Formula & Space group & Functional & Result \\
\hline
AlAu$_2$Ti$_5$ & I4/mmm & PBEsol & wavenumber of the lowest-lying optical phonon at the Brillouin zone centre (negative if imaginary) 59.13 cm⁻¹ \\
KNi2Al2Ge2SbO12 & P-1 & r²SCAN+U & formation energy from the elements -2.15 eV per atom \\
ScInS2 & P63/mmc & AM05 & calculated minimum direct energy gap 1.386 eV \\
Ge2Si3C2 & R3m & N12 & electronic density of states near the Fermi level (within about 0.4 eV) 0.132 states/eV per atom \\